Calculated properties

At the DFT-r2SCAN level, monoclinic Pd2Au5Zn5 in C2/m shows a states at Fermi level with spin-orbit coupling of 0.27 per eV per atom.
According to r2SCAN + SOC, holes in Ta2O5 in C2 has a highest power factor over relaxation time (with a coefficient of at least 100 microvolt per K, 300 K) of 12 ×10¹⁰ W/(m K² s).
At the DFT-r2SCAN level, La5InAl4 in P4/mmm shows a mean Bader basin volume (La) of 25.6 Å³, a mean Bader basin volume (In) of 34.4 Å³ and a mean Bader basin volume (Al) of 30.4 Å³.
According to r2SCAN+rVV10, Fm-3m TaN(100) on P4/nmm SrHBr(001) (remark: this method failed a lab check: work of separation) has a work of separation of 0.12 J/m².
According to r2SCAN+U and HSE06, tetragonal MnFe2F8 in I-42m has an electronic permittivity of 2.81, an ionic permittivity of 14.6, a refractive index of 1.68, a birefringence of 0.050, a reflectance below the gap of 0.064 and an electronic polarisability of 11.3 Å³ per formula unit.
At the rev-vdW-DF2 level, 3R-WS2 in R3m (+1% uniaxial strain along [11-20], other dimensions held) shows a theoretical band gap of 0.98 eV. As measured, unstrained WS2 (3R, R3m) has an optical gap of 2.07 eV.
At the r2SCAN+D3(BJ) level, a 2D slab of monoclinic IrPt2S6 in C2/m (2 layers) shows a cleavage energy of 0.48 J/m2.
According to r2SCAN+rVV10, with independent particles, BaCu2Sn2 in C2/m has a film's extinction coefficient k at 193 nm of 1.89 and a film's refractive index n at 193 nm of 0.98.
At the r2SCAN+rVV10 level, melt-quenched amorphous BiPbOx (Bi:Pb = 66:34) (remark: a learned potential made the glass; the cells have voids; this method failed its lab check; its conductivities tend to be low) shows a Allen-Feldman thermal conductivity (600 K) of 0.416 W/(m K).
According to DFT-r2SCAN, triclinic Pd4Cu5Al in P-1 has a unscreened plasma energy of free electrons of 6.03 eV, a least unscreened plasma energy over polarisations of 5.28 eV, a plasmonic quality −ε1/ε2 at 633 nm of 0.54, a sunlight absorbed by an opaque piece of 33 %, a daylight through a 10 nm film of 26 % and a width of hyperbolic range of 0.00 eV.
According to DFT-HSE06, a H interstitial defect (H_{i}) in M-type HoTaO4 (remark: 4f levels left out) has a transition level above valence band (+1/-1) of 4.13 eV and a transition level below conduction band (+1/-1) of 1.58 eV.
At the DFT-r2SCAN level, tetragonal Rb2LaNb2O7Cl in P4/mmm shows a nearest neighbours (Nb–O) of 1.77 Å, a nearest neighbours (La–O) of 2.69 Å, a nearest neighbours (Rb–O) of 3.12 Å and a nearest neighbours (Rb–Cl) of 3.40 Å.
According to DFT-r2SCAN, a (210) slab of cubic Ti2MoPb in Fm-3m has a surface energy of 1.60 J/m2.
According to DFT-r2SCAN, a (001) slab of orthorhombic La4AlSi3 in Pmm2 (terminated by La over Si and Al) has a work function of 2.12 eV.
At the r2SCAN+U level, orthorhombic MgFeTi4O10 in Amm2 (at 300 K) shows a frequency below which heat is carried (50%) of 72 cm-1 and a frequency below which heat is carried (90%) of 233 cm-1.
At the DFT-r2SCAN level, monoclinic Tl2Ni2NpS4 in C2/m shows a volume of 22.3 Å³/atom.